* MgV4Ir5 (P4/mmm): r²SCAN colour CIELAB (L*) 82, colour CIELAB (a*) 0.00, colour CIELAB (b*) 0.00, colour CIELAB (C*) 1